Simulation summary

Formula & Symmetry & Case & Method & Result \\
\hline
Zr2MnFe3 & P63/mmc & (20-21) surface & r²SCAN & surface energy 2.24 J/m2 \\
Ta$_9$VO$_{25}$ & No. 82 & Cl atom occupying an O lattice site, 8g site at (0.06, 0.43, 0.49) & r2SCAN with HSE06 band edges & transition level above valence band (+1/0) 2.94 eV; transition level below conduction band (+1/0) 1.11 eV; transition level above valence band (0/-1) 3.69 eV \\
Ti$_4$RuIr$_7$Al$_4$ & No. 12 & small pair separation & SOGGA & density of states within about 0.4 eV of the Fermi level 0.310 states/eV per atom \\
Sr$_5$Mo$_2$N$_7$ & No. 2 & P atom occupying a N lattice site, most favourable growth environment for this defect, position 2i, (x, y, z) = (0.03, 0.55, 0.82) & r2SCAN with HSE06 band edges & formation energy with Fermi level at valence band top (charge 0) 0.64 eV \\